First-principles data

compound	space group	theory	result
BiCoOsO6	P312	DFT (r2SCAN)	Curie temperature 131 K; mean field temperature 155 K; Curie Weiss temperature 155 K; magnon bandwidth 82 meV
half-Heusler NbCoSb	-	DFT (r2SCAN)	Curie temperature 237 K; mean field temperature 277 K; Curie Weiss temperature 277 K; magnon bandwidth 189 meV
Y6Co2Pd	Immm	DFT (r2SCAN)	Curie temperature 215 K; mean field temperature 527 K
Ba1 Ni2 P2 Sr1	P-3m1, trigonal	DFT (r2SCAN)	Curie temperature 11 K; mean field temperature 13 K; Curie Weiss temperature 13 K; magnon bandwidth 65 meV
Co5 Fe1 S8	F-43m, cubic	DFT (r2SCAN)	Curie temperature 207 K; mean field temperature 290 K; Curie Weiss temperature -257 K; magnon bandwidth 56 meV; spin wave stiffness 1090 meV Å²
Cr1 Mo1 O6 V1	P42nm, tetragonal	r²SCAN+U	Curie temperature 213 K; mean field temperature 277 K; Curie Weiss temperature 204 K; magnon bandwidth 166 meV; spin wave stiffness 176 meV Å²; exchange stiffness 3.8 pJ/m
Li1 O6 Pt1 Te1	P-31c, trigonal	DFT (r2SCAN)	Curie temperature 160 K; mean field temperature 216 K; Curie Weiss temperature 216 K; magnon bandwidth 165 meV